- Ca2InAl (space group Fm-3m): r²SCAN hull distance 72 meV/atom, cohesion energy 2.93 eV per atom, density of states at the Fermi energy 0.44 per eV per atom, unenhanced Sommerfeld coefficient γ 4.20 mJ/(mol K²), density ρ 3.42 g/cm^3
- Ba₃Pd₄As₄ (space group Pmmm): r²SCAN hull distance 0.0 meV/atom, cohesion energy 4.07 eV per atom, density of states at the Fermi energy 0.32 per eV per atom, unenhanced Sommerfeld coefficient γ 8.1 mJ/(mol K²), density ρ 7.28 g/cm^3
- Fe10ZnAl5 (space group I422): r²SCAN hull distance 148 meV/atom, cohesion energy 4.20 eV per atom, density of states at the Fermi energy 0.33 per eV per atom, unenhanced Sommerfeld coefficient γ 12.3 mJ/(mol K²), density ρ 6.22 g/cm^3
- Sn₄AsTe₂S (space group P2/m): r2SCAN+rVV10 hull distance 59 meV/atom, cohesion energy 3.36 eV per atom, density of states at the Fermi energy 0.33 per eV per atom, unenhanced Sommerfeld coefficient γ 6.32 mJ/(mol K²), density ρ 6.36 g/cm^3, heat of formation with spin-orbit effects included -0.226 eV per atom
- V₂Rh₃Ge (space group Cmmm): r²SCAN hull distance 62 meV/atom, cohesion energy 5.38 eV per atom, density of states at the Fermi energy 0.45 per eV per atom, unenhanced Sommerfeld coefficient γ 6.36 mJ/(mol K²), density ρ 9.78 g/cm^3
- Nb₂Ru₂In (space group Cmcm): r²SCAN hull distance 57 meV/atom, cohesion energy 5.83 eV per atom, density of states at the Fermi energy 0.26 per eV per atom, unenhanced Sommerfeld coefficient γ 3.05 mJ/(mol K²), density ρ 10.16 g/cm^3
- TiCu₂Si₂ (space group I4/mmm): r²SCAN hull distance 67 meV/atom, cohesion energy 4.66 eV per atom, density of states at the Fermi energy 0.22 per eV per atom, unenhanced Sommerfeld coefficient γ 2.60 mJ/(mol K²), density ρ 5.71 g/cm^3
- Pd6Au2Bi (space group C2/m): r²SCAN hull distance 48 meV/atom, cohesion energy 3.88 eV per atom, density of states at the Fermi energy 0.47 per eV per atom, unenhanced Sommerfeld coefficient γ 9.99 mJ/(mol K²), density ρ 13.8 g/cm^3, heat of formation with spin-orbit effects included -0.106 eV per atom
- Nb₂V₃W (space group R3̄m): r²SCAN hull distance 0.0 meV/atom, cohesion energy 5.90 eV per atom, density of states at the Fermi energy 0.44 per eV per atom, unenhanced Sommerfeld coefficient γ 6.18 mJ/(mol K²), density ρ 9.23 g/cm^3, heat of formation with spin-orbit effects included -0.087 eV per atom
- Mg₄ZrZn₅ (space group P4/mmm): r²SCAN hull distance 68 meV/atom, cohesion energy 2.12 eV per atom, density of states at the Fermi energy 0.31 per eV per atom, unenhanced Sommerfeld coefficient γ 7.3 mJ/(mol K²), density ρ 4.90 g/cm^3
- TiNiH₃ (space group Cmcm): r²SCAN hull distance 0.0 meV/atom, cohesion energy 3.62 eV per atom, density of states at the Fermi energy 0.32 per eV per atom, unenhanced Sommerfeld coefficient γ 3.75 mJ/(mol K²), density ρ 5.35 g/cm^3
- Ba₂AuGaP (space group P2₁/m): r2SCAN+rVV10 hull distance 57 meV/atom, cohesion energy 3.87 eV per atom, density of states at the Fermi energy 0.40 per eV per atom, unenhanced Sommerfeld coefficient γ 4.65 mJ/(mol K²), density ρ 6.35 g/cm^3, heat of formation with spin-orbit effects included -0.905 eV per atom
- Tl₇Ag₃₆Te₂₂ (space group Fm3̄m): r2SCAN+rVV10 hull distance 6 meV/atom, cohesion energy 3.00 eV per atom, density of states at the Fermi energy 0.24 per eV per atom, unenhanced Sommerfeld coefficient γ 37.0 mJ/(mol K²), density ρ 8.38 g/cm^3, heat of formation with spin-orbit effects included -0.121 eV per atom
- V₂N (space group Pbcn): r²SCAN hull distance 0.0 meV/atom, cohesion energy 5.80 eV per atom, density of states at the Fermi energy 0.61 per eV per atom, unenhanced Sommerfeld coefficient γ 4.32 mJ/(mol K²), density ρ 6.22 g/cm^3; vs measured: V2N (hexagonal, P-31m): density 5.99 g/cm³ (theoretical density)
- Ti7TaC8 (space group Fm-3m): r²SCAN hull distance 0.0 meV/atom, cohesion energy 7.33 eV per atom, density of states at the Fermi energy 0.17 per eV per atom, unenhanced Sommerfeld coefficient γ 6.2 mJ/(mol K²), density ρ 6.19 g/cm^3, heat of formation with spin-orbit effects included -0.979 eV per atom
- CaAu₃Sn₃ (space group P2₁/m): r²SCAN hull distance 75 meV/atom, cohesion energy 3.50 eV per atom, density of states at the Fermi energy 0.36 per eV per atom, unenhanced Sommerfeld coefficient γ 6.02 mJ/(mol K²), density ρ 9.86 g/cm^3, heat of formation with spin-orbit effects included -0.343 eV per atom